Computed values

| Formula | Symmetry | Functional | Shear modulus [GPa] | Young's modulus [GPa] | Poisson ratio | Density [g/cm³] | Hydrostatic bulk modulus [GPa] | Universal anisotropy index |
|---|---|---|---|---|---|---|---|---|
| ScZrNi | Pnma | DFT (r2SCAN) | 36.6 | 97.8 | 0.34 | 5.73 | 99.7 | 0.42 |